HSE06 run on RbAgO2 (space group No. 63) finished: unit-cell volume (16 atoms) = 346.2 Å³, volume per atom = 21.64 Å³
EAM (force field) run on Ti7Ni6 (space group No. 166) finished: volume of the conventional unit cell (hexagonal axes, 39 atoms) = 554.7 Å³
r²SCAN run on Mo3Co2Si3 (space group No. 6) finished: cell volume = 299.0 Å³, number of atoms in the cell = 24
r2SCAN+rVV10 run on 2H-NbSe2 (space group P63/mmc) finished: conventional cell volume = 135.7 Å³, number of formula units Z = 2
PET-OMAD-S (machine-learned potential) run on SnAu2SbBi2 (space group No. 8) (remark: doubtful) finished: conventional cell volume (12 atoms) = 323.6 Å³
LDA run on Mg6In2N (space group No. 225) finished: cell volume (36 atoms) = 656.6 Å³, volume per atom = 18.24 Å³
r2SCAN+rVV10 run on Sr4SbAsO (space group No. 107) finished: cell volume = 404.7 Å³, number of atoms in the cell = 14
PBEsol run on PtPdGeSi (space group No. 31) finished: cell volume V (Z = 2) = 122.8 Å³